compound  space group  functional  result
NaLiNb2Br12 (sodium lithium niobium bromide)  Pc, monoclinic  MACE-MPA-0+D3(BJ) (machine-learned potential)  volume of the unit cell 935.1 Å³; number of formula units Z 2
Gd5Cu2In3  Cmcm  PBE+U  volume of the unit cell (40 atoms) 1053 Å³
Rb2AuAs (rubidium gold arsenide)  Cmcm, orthorhombic  HSE  volume of the unit cell 538.5 Å³; number of formula units Z 4
Ge2VO6  P2_1/c, monoclinic  r2SCAN+U  volume of the unit cell 446.8 Å³; number of atoms in the cell 36
CsBi2Br7 (cesium bismuth bromide)  P4_2/m, tetragonal  HSEsol  volume of the unit cell (20 atoms) 878.6 Å³; volume per atom 43.93 Å³
D019 Ti3In  P6_3/mmc, hexagonal  r2SCAN-L  volume of the unit cell 144.2 Å³; number of atoms in the cell 8
TaNi2Si2 (tantalum nickel silicide)  I4/mmm, tetragonal  GGA-PBEsol  volume of the unit cell 125.9 Å³; number of formula units Z 2
CaN6 (calcium nitride)  Fddd, orthorhombic  GGA-PBEsol  volume of the unit cell (56 atoms) 725.4 Å³
ZnAlSbTe  Pmn2_1, orthorhombic  HSE06+D3  volume of the unit cell 222.7 Å³; number of atoms in the cell 8
Mn2SiO6  P4_2/mnm, tetragonal  r²SCAN  volume of the unit cell 156.6 Å³; number of atoms in the cell 18; volume per atom 8.700 Å³
CsNa2SbSeS3  Cm, monoclinic  GGA-PBEsol  volume of the unit cell 479.4 Å³; number of atoms in the cell 16
cubic Sr2NiWO6  Fm-3m  PET-OMat-S+D3(BJ) (machine-learned potential)  volume of the unit cell 502.5 Å³; number of atoms in the cell 40